Compound & Space group & Theory & Formation enthalpy [eV atom⁻¹] & experiment \\
\hline
CsInSnCl$_6$ & P2$_1$ & HSEsol & -1.43 & - \\
ZrC & P6$_3$/mmc & GGA-PBE & -0.69 & ZrC (Fm-3m): formation enthalpy = -192 kJ/mol \\